Simulation summary

- CsRb<sub>2</sub>KAu<sub>2</sub>Bi<sub>2</sub> (Pm): r²SCAN unit cell volume 319.6 Å³, number of formula units Z 1
- Cu<sub>2</sub>ZnBr<sub>4</sub> (P-42m): r²SCAN unit cell volume 176.5 Å³, number of formula units Z 1, volume per atom 25.21 Å³
- TiO<sub>2</sub> (P4<sub>2</sub>/nmc): r²SCAN unit cell volume 59.01 Å³, number of formula units Z 2
- Ge<sub>2</sub>Sc<sub>2</sub>Se<sub>5</sub> (P-3m1): rev-vdW-DF2 unit cell volume (9 atoms) 211.2 Å³
- GaAlNSb (Pmm2): MS2 unit cell volume 72.77 Å³, number of atoms in the cell 4, volume per atom 18.19 Å³
- Bi<sub>2</sub>PdF<sub>8</sub> (C2/m): r²SCAN+rVV10 unit cell volume (Z = 2) 284.0 Å³, volume per atom 12.91 Å³
- cotunnite-type SnCl<sub>2</sub> (Pnma): rev-vdW-DF2 unit cell volume 321.8 Å³, number of atoms in the cell 12, volume per atom 26.82 Å³
- Mg4Nb2O9 (P63/m): HSE unit cell volume (30 atoms) 330.6 Å³
- Ni8B (Fm-3m): r²SCAN unit cell volume 369.7 Å³, number of atoms in the cell 36, volume per atom 10.27 Å³
- TlPb2Cl2F5 (C2/m): r²SCAN+rVV10 unit cell volume 357.8 Å³, number of formula units Z 2, volume per atom 17.89 Å³
- LuInS<sub>2</sub> (R3m): r²SCAN unit cell volume (hexagonal axes) 296.3 Å³, number of formula units Z 3
- LiFe<sub>4</sub>GaO<sub>8</sub> (R3m): r²SCAN unit cell volume (hexagonal axes) 428.0 Å³, number of atoms in the cell 42
- Pt<sub>3</sub>Te<sub>2</sub> (Cmcm): r²SCAN+rVV10 unit cell volume 397.4 Å³, number of formula units Z 4, volume per atom 19.87 Å³
- Eu1 O6 Sn1 Te1 (P312): r²SCAN unit cell volume 129.5 Å³, number of atoms in the cell 9
- Zn8(NH2)3(OH)2F11 (P1): HSE unit cell volume 368.6 Å³, number of formula units Z 1
- Sr<sub>15</sub>Cu<sub>8</sub>GaIr<sub>8</sub>O<sub>48</sub> (P1): r²SCAN+U unit cell volume 988.8 Å³, number of atoms in the cell 80
- AgCu3O8 (Amm2): MACE-MPA-0 (machine-learned potential) (remark: doubtful: it relaxed to a cell whose proportions differ from the given one's by over 8%) unit cell volume (Z = 2) 315.2 Å³
- HfTaN<sub>2</sub> (P-3m1): AM05 unit cell volume (4 atoms) 44.67 Å³
- Ta<sub>5</sub>Ga<sub>6</sub> (Cmmm): GGA-PBEsol unit cell volume 353.9 Å³, number of formula units Z 2, volume per atom 16.09 Å³
- Ti<sub>3</sub>SnO (Cmcm): r²SCAN unit cell volume 296.2 Å³, number of formula units Z 4
- Si<sub>3</sub>GeSn<sub>2</sub> (Cm): MACE-MPA-0 (machine-learned potential) unit cell volume (12 atoms) 301.5 Å³
- RbK2Cu3P2 (R-3m): r²SCAN unit cell volume (hexagonal axes, Z = 3) 568.0 Å³
- La<sub>5</sub>PtAu<sub>2</sub> (Pbam): r²SCAN unit cell volume 476.6 Å³, number of atoms in the cell 16
- Ba<sub>3</sub>Lu<sub>4</sub>O<sub>9</sub> (R3): r²SCAN+D3(BJ) unit cell volume (hexagonal axes) 767.8 Å³, number of formula units Z 3, volume per atom 16.00 Å³